MgSiTeO6 in P-31c by DFT-r2SCAN -> electron effective mass 0.53 m_e
Ag2ZnIn2S5 in Cm by DFT-r2SCAN -> electron effective mass 0.14 m_e